Computed values

KLi2Au2As2 (space group R-3m) / r²SCAN / states at the Fermi level per eV per atom of its element (Au 5d): 0.090 / states at the Fermi level per eV per atom of its element (As 4s): 0.020 / states at the Fermi level per eV per atom of its element (As 4p): 0.30
Ti6Co2Pd (space group Immm) / r²SCAN / magnetic moment: 0.00 μB/atom
AgIn3As2Te2 (space group P-4m2) / r2SCAN+rVV10 / states at Fermi level with spin-orbit coupling: 0.00 per eV per atom
F-43m BAs(111)A on R-3m Th3N4(0001), fit 2 / r2SCAN+rVV10 / work of separation: 2.32 J/m² / shortest distance across: 1.47 Å / interface dipole: 0.696 eV
Sr2ScMoO6 (space group P-1) / r2SCAN+U shifted to the HSE06 gap / theoretical onset above band gap: 1.49 eV / onset of direct absorption at 10 per μm: 3.11 eV / direct absorption at 589 nm: 0.70 per μm / efficiency of an ideal solar cell 0.5 μm thick by direct absorption: 14.9 %
NiRu2Ir3 (space group C2/m), 99Ru Mössbauer resonance / r²SCAN / isomer shift against Ru metal (Ru): -0.11 mm/s / quadrupole coupling (Ru): -0.23 mm/s / field gradient Vzz (Ru): -2.97 ×10²¹ V/m² / field gradient's asymmetry (Ru): 0.33
Zr3NiO (space group Cmcm), -0.75% isotropic strain within the (010) plane / r2SCAN+rVV10 / density of states within about 0.2 eV of the Fermi level: 0.656 states/eV per atom / energy relative to the unstrained cell: 1.671 meV/atom / mean in-plane stress, positive in tension: -2.326 GPa
Ba2Sc2(B2O5)(BO3)2 (space group C2/c) / r²SCAN / strongest infrared line: 1307 cm-1 / strongest infrared line's intensity: 3536 km/mol / total infrared intensity: 18817 km/mol / highest polar longitudinal frequency: 1437 cm-1
CuHgF4 (space group I4/mcm) / HSE / sizes of the largest moments within atomic spheres (Cu): 0.81 μB
TiMoSn (space group I4/mmm), neutral Sn vacancy, 30-atom cell, from the pure elements / r²SCAN / formation energy: 1.58 eV
La3Ir2Cu2Ge4 (space group Immm) / r²SCAN / resistivity times mean free path along worst axis: 20.2 ×10⁻¹⁶ Ω m²
Cs3YTh2Te6 (space group C2/m) / r2SCAN+rVV10 / electrons per atom (filled shells, Te 5s): 1.7 / band centre from the Fermi level (filled shells, Te 5s): -12.01 eV / electrons per atom (filled shells, Te 5p): 4.7 / band centre from the Fermi level (filled shells, Te 5p): -3.52 eV